Calculated properties

Crystal, Space group, Theory, Result
CrVS4, C2, r2SCAN+rVV10, theoretical monolayer band gap 0.51 eV; theoretical minimum spin-conserving direct band gap of the monolayer 0.69 eV
Au₂CaF₁₂, C2, HSE06, theoretical monolayer band gap 4.43 eV